When CdZn5STe2Se3 (space group Cm) is calculated with PET-OMAD-S (machine-learned potential), the volume of the unit cell is 588.2 Å³, the number of formula units Z is 2 and the volume per atom is 24.51 Å³.

We ran MACE-MPA-0 (machine-learned potential) on Ta3NbRu4 (space group I4/mmm) and found that its volume of the unit cell is 258.9 Å³ and its number of formula units Z is 2.

We ran r2SCAN meta-GGA on Sc2Ir3Si4 (space group Cmce) and found that its volume of the unit cell is 545.8 Å³ and its number of atoms in the cell is 36.

When ZrV5 (space group P2/m) is calculated with DFT (PBEsol), the volume of the unit cell (6 atoms) is 86.40 Å³ and the volume per atom is 14.40 Å³.

We ran r2SCAN meta-GGA on Mn2Co4Al3In3 (space group I4/mmm) (remark: doubtful: two programs disagree under PBEsol) and found that its volume of the unit cell is 343.3 Å³, its number of atoms in the cell is 24 and its volume per atom is 14.31 Å³.

When CoPdSi (space group P63/mmc) is calculated with r2SCAN meta-GGA, the volume of the unit cell is 73.20 Å³ and the number of formula units Z is 2.

We ran r2SCAN+D3(BJ) on TaHf2S4Te2 (space group Cm) and found that its volume of the unit cell (18 atoms) is 434.1 Å³ and its volume per atom is 24.12 Å³.

When InGa3Al2As6 (space group Pmm2) is calculated with r2SCAN meta-GGA, the volume of the unit cell is 284.2 Å³, the number of formula units Z is 1 and the volume per atom is 23.68 Å³.